Simulation summary

At the r2SCAN+rVV10 level, BaAg₂IrBr₈ (No. 2) shows a states at Fermi level with spin-orbit coupling of 0.63 per eV per atom.

At the r2SCAN level, HfTi2Si2 (P4/mbm) shows a states at Fermi level with spin-orbit coupling of 0.73 per eV per atom and a cohesive energy with spin-orbit coupling of 5.70 eV/atom.

According to r2SCAN, HfCuGa (No. 187) has a states at Fermi level with spin-orbit coupling of 0.20 per eV per atom.

At the r2SCAN+rVV10 level, CrTi₂Te₆ (No. 12) shows a states at Fermi level with spin-orbit coupling of 0.24 per eV per atom.